Simulation summary

| Compound | Symmetry | Theory | Partial DOS of Nb 4d states at E<sub>F</sub> per eV and Nb atom | Partial DOS of V 3d states at E<sub>F</sub> per eV and V atom | Partial DOS of Ga 4s states at E<sub>F</sub> per eV and Ga atom | Partial DOS of Ga 4p states at E<sub>F</sub> per eV and Ga atom | Partial DOS of N 2p states at E<sub>F</sub> per eV and N atom |
|---|---|---|---|---|---|---|---|
| Nb<sub>2</sub>V<sub>4</sub>Ga<sub>3</sub>N<sub>3</sub> | C2/c, No. 15 | r2SCAN | 0.56 | 0.80 | 0.024 | 0.092 | 0.087 |